Compound; Symmetry; Functional; N(EF) with SOC [per eV per atom]
MgCu₅Au₆; Immm; r²SCAN; 0.29
MnTa₂Se₄; C2/m; r²SCAN; 0.27
Sn₅Sb₄As; I4/mmm; r²SCAN+rVV10; 0.35
Y2Au4ZnAl3; P-4m2; r²SCAN; 0.44